Simulation summary

Cs2LiVS4 in Fddd | r²SCAN with spin–orbit coupling | intrinsic Seebeck coefficient at 900 K with DOS scattering -510 uV/K
tin niobium sulfide SnNb3S6 in P6_322 | HSE06 with spin–orbit coupling | intrinsic Seebeck coefficient at 600 K with DOS scattering 4 uV/K | intrinsic Seebeck coefficient at 900 K with DOS scattering 1 uV/K
titanium cobalt phosphide TiCoP in Pnma | r²SCAN with spin–orbit coupling (remark: The undoped crystal's own electrons and holes change the coefficient by 10 μV/K or more up to 10²¹ per cm³ at 300 K, up to 10²¹ at 600 K and up to 10²¹ at 900 K, and the second set's often at heavier doping and lower temperature too. Those values, of which some even have their sign reversed, hang on the overlap, and on giving electrons and holes the same relaxation time. r2SCAN can close a real gap. HSE06 gives these bands no gap) | intrinsic Seebeck coefficient at 300 K with DOS scattering -55 uV/K | intrinsic Seebeck coefficient at 600 K with DOS scattering -50 uV/K | intrinsic Seebeck coefficient at 900 K with DOS scattering -38 uV/K
YbZnPb in P63mc | r²SCAN with spin–orbit coupling (remark: The undoped crystal's own electrons and holes change the coefficient by 10 μV/K or more up to 10²¹ per cm³ at 300 K, up to 10²¹ at 600 K and up to 10²¹ at 900 K, and the second set's often at heavier doping and lower temperature too. Those values, of which some even have their sign reversed, hang on the overlap, and on giving electrons and holes the same relaxation time. r2SCAN can close a real gap) | intrinsic Seebeck coefficient at 300 K with DOS scattering -88 uV/K | intrinsic Seebeck coefficient at 600 K with DOS scattering -86 uV/K | intrinsic Seebeck coefficient at 900 K with DOS scattering -70 uV/K